triclinic CrAlP2O2N4 [P-1, triclinic] by r2SCAN meta-GGA => unit cell volume 182.0 Å³, number of formula units Z 2, volume per atom 9.100 Å³
rhombohedral gadolinium orthogallate [R-3c, rhombohedral] by MACE-MPA-0 (machine-learned potential) => cell volume V (hexagonal axes) 344.6 Å³, number of formula units Z 6
hexagonal BiFeV [P63/mmc, hexagonal] by r2SCAN meta-GGA (remark: doubtful) => cell volume V (Z = 2) 99.15 Å³
In4SnSb2Se [Fmm2] by PET-OMAD-S (machine-learned potential) => conventional cell volume 1071 Å³, number of atoms in the cell 32, volume per atom 33.46 Å³
AuLiF6 [R-3] by DFT (PBEsol) => volume of the conventional unit cell (hexagonal axes) 303.9 Å³, number of formula units Z 3
monoclinic TiGeO4 [P21/c, monoclinic] by MACE-MPA-0 (machine-learned potential) => unit-cell volume (12 atoms) 122.2 Å³
Cs3Cu2CdBr9 [P-3m1] by r²SCAN+rVV10 => cell volume 439.6 Å³, number of atoms in the cell 15, volume per atom 29.31 Å³
tetragonal scandium tantalate [I-4m2, tetragonal] by MACE-MPA-0 (machine-learned potential) => unit-cell volume 162.2 Å³, number of formula units Z 2
tetragonal PdRb2Si5S12 [P4/nbm, tetragonal] by r2SCAN meta-GGA => cell volume V (Z = 4) 2313 Å³
tetragonal Sn2ScKO6 [P4/mmm, tetragonal] by MACE-MPA-0 (machine-learned potential) => volume of the unit cell 131.5 Å³, number of atoms in the cell 10, volume per atom 13.15 Å³
CsCl-type RuGa by PW91 => unit cell volume 27.88 Å³, number of formula units Z 1
InGa2P3 [Pmm2] by r2SCAN meta-GGA => conventional cell volume 263.8 Å³, number of formula units Z 2